Pr2Co2I (space group No. 194) | r2SCAN+rVV10 | Pr site magnetic moment without 4f moments: -0.11 μ_B | Co site magnetic moment without 4f moments: 1.71 μ_B